YNiAu in P2_1/c, silver atom occupying a gold lattice site, 1/8 substitution; r²SCAN; cell length a: 6.116 Å; b-axis lattice constant: 5.301 Å; cell length c: 7.426 Å; average nearest-neighbor distance at the 3-coordinate dopant site: 2.618 Å; change in cell volume per atom: 0.100 %
Ag4InSn3Sb4 in Pm; PET-OMAD-S (machine-learned potential); polycrystalline transverse sound velocity: 1.115 km s⁻¹; ΘD (elastic): 132.6 K
4H-AlN in P6_3mc; r²SCAN; ordinary index of refraction no (E ⊥ c): 2.052; refractive index for light polarized along the c axis: 2.075; vs lab value: AlN (hexagonal, P63mc): refractive index 2.11 (at 589 nm, in the basal plane), refractive index 2.2 (single crystal, at 589 nm, along c)
TiNi4Au in F-43m, at 5 GPa; GGA-PBEsol; volume: 12 A^3/atom
SrPt2Sb2 in I4/mmm; r²SCAN; R(450 nm): 54 %; R(550 nm): 59 %; R(633 nm): 52 %; R(650 nm): 51 %
film of sodium iodide (110) on yttrium orthosilicate (10-1); r2SCAN+rVV10; work of separation: 0.574 J/m2; shortest distance across the interface: 2.27 Å; interfacial dipole shift: -0.214 eV
U2AsPS2 in P4/nmm, superlattice, 1/1 stacking; PET-OMat-S (machine-learned potential); modulus of rigidity (Hill average): 60.41 GPa; Young's modulus (Voigt–Reuss–Hill average): 149.0 GPa; elastic tensor component C11: 165.8 GPa; elastic tensor component C12: 101.9 GPa; elastic tensor component C13: 39.92 GPa; elastic tensor component C33: 154.9 GPa
TaW5Mo6 in Immm; r²SCAN; Fermi-level DOS including spin-orbit effects: 0.42 per eV per atom